Computed values

* SnZr3 in P63/mmc: PBEsol volume of the conventional unit cell (Z = 2) 172.3 Å³, volume per atom 21.54 Å³
* La2Ni3PtSn4 in P-4m2: r2SCAN cell volume 208.9 Å³, number of formula units Z 1
* GaSi2Y2 in C2/m: r2SCAN unit cell volume 412.2 Å³, number of atoms in the cell 20
* C6H2F4O2 in P21/c: HSE06+D3 unit cell volume (Z = 2) 299.4 Å³
* C3H7KN8O4 in P-1: r²SCAN+rVV10 conventional cell volume (46 atoms) 463.7 Å³
* 1T-tin(IV) selenide in P-3m1: PET-MAD-S 1.6+D3(BJ) (machine-learned potential) conventional cell volume 78.28 Å³, number of formula units Z 1
* Br8CsInPb2 in P-1: r²SCAN+rVV10 unit cell volume 413.4 Å³, number of formula units Z 1, volume per atom 34.45 Å³
* double perovskite GdO6RuSr2: r2SCAN unit cell volume 279.0 Å³, number of atoms in the cell 20, volume per atom 13.95 Å³